cadmium metasilicate (CdSiO3) [R-3c, No. 167] by MACE-MPA-0 (machine-learned potential) -> cell volume V (hexagonal axes) 285.4 Å³, number of formula units Z 6
CuWO3 [P-62m, No. 189] by r²SCAN -> cell volume V 184.3 Å³, number of formula units Z 3
NaCaP [F-43m] by r2SCAN+rVV10 -> cell volume V 305.9 Å³, number of atoms in the cell 12
BiIr2O7 [Pmm2, No. 25] by r2SCAN+rVV10 -> cell volume V (20 atoms) 239.0 Å³, volume per atom 11.95 Å³